Computed values

compound	space group	case	method	remark	result
orthorhombic Ti$_5$Bi$_2$As$_2$	Cmce	-	r²SCAN	-	nearest neighbours (Ti–As) 2.57 Å; nearest neighbours (Ti–Bi) 2.86 Å
Ag2MgSiTe4	I-42m	hole transport	r²SCAN + spin-orbit coupling	The undoped crystal's own electrons and holes change the coefficient by 10 μV/K or more up to 10¹⁸ per cm³ at 900 K, and the second set's often at heavier doping and lower temperature too. Those values hang on the gap, and on giving electrons and holes the same relaxation time. r2SCAN usually makes a gap too narrow. HSE06 gives these bands a gap of 1.22 eV	Seebeck coefficient at 600 K (doping 1e+18 per cm³) 563 μV/K; Seebeck coefficient at 600 K (doping 1e+19 per cm³) 371 μV/K; Seebeck coefficient at 600 K (doping 1e+20 per cm³) 207 μV/K; Seebeck coefficient at 600 K (doping 1e+21 per cm³) 99 μV/K
orthorhombic La$_2$(CN$_2$)NI	Cmmm	-	r²SCAN	-	energy above hull 0.0 meV/atom; cohesive energy 5.84 eV/atom; density 5.50 g/cm³; formation energy with spin-orbit coupling -1.390 eV/atom
monoclinic RuRh$_5$B$_4$	C2/m	-	r²SCAN	-	mean Bader basin volume (Ru) 13.1 Å³; mean Bader basin volume (Rh) 14.2 Å³; mean Bader basin volume (B) 6.7 Å³
Cr3Ge	Pm-3n	(210) surface, no spin	PBEsol	-	surface energy 2.97 J/m²
hexagonal RbSrBO$_3$	P6$_3$/mmc	-	r²SCAN	-	field gradient Vzz (Rb) 13.3 ×10²¹ V/m²; field gradient's asymmetry (Rb) 0.00; quadrupole coupling size (Rb) 43.0 MHz; highest NQR line (Rb) 21.5 MHz; field gradient Vzz (Sr) -2.46 ×10²¹ V/m²; field gradient's asymmetry (Sr) 0.00
Fe3CoAl4	P4/mmm	-	r²SCAN	-	interband ε2 (3 eV) 12; interband ε2 (5 eV) 10
tetragonal ThNBr (thorium nitride bromide)	P4/nmm	thorium interstitial ($\mathrm{Th_{i}}$), in the growth that favours it most	r²SCAN+rVV10 with HSE06 band edges	-	formation energy with Fermi level at valence band top (charge -2) 13.68 eV